## Pt(SO$_4$)$_2$ [P2$_1$/c, No. 14]
r²SCAN+rVV10 results
opposite-spin valence band edge below the VBM: 0.06 eV
width of the fully spin-polarized energy window above the CBM: 1.86 eV